Hf3Ag in Pm-3n; r²SCAN; states at Fermi level with spin-orbit coupling 0.96 per eV per atom
Ag1 La2 Ni3 Sb4 in P4̄m2, #115; r²SCAN; states at Fermi level with spin-orbit coupling 0.36 per eV per atom